Computed values

Calculations on Co1 Mg1 Sc1 Y1 [P4mm] with r²SCAN + spin-orbit coupling yield a μ_orb of Sc (spins ∥ c) of -0.004 μ_B, a μ_orb of Co (spins ∥ c) of 0.049 μ_B, an orbital moment μ_L of Sc for spins parallel to the a axis of -0.003 μ_B and an orbital moment μ_L of Co for spins parallel to the a axis of 0.052 μ_B. Calculations on ScTaFeRu [P4mm] with r²SCAN + spin-orbit coupling yield a μ_orb of Sc (spins ∥ c) of 0.001 μ_B, a μ_orb of Ta (spins ∥ c) of -0.007 μ_B, a μ_orb of Fe (spins ∥ c) of 0.018 μ_B, a μ_orb of Ru (spins ∥ c) of 0.005 μ_B, an orbital moment μ_L of Sc for spins parallel to the a axis of -0.003 μ_B and an orbital moment μ_L of Ta for spins parallel to the a axis of -0.012 μ_B.